Calculated properties

* GaNbO4 (No. 216): PBEsol bulk modulus B_0 91 GPa
* CoRuVZn (No. 216): r2SCAN unscreened intraband plasma energy 1.90 eV, lowest plasmon energy 16.15 eV, opaque-surface solar absorptance α_sol 37 %, daylight transmission at 10 nm thickness 8 %, average interband ε₂ between 800 and 2500 nm 39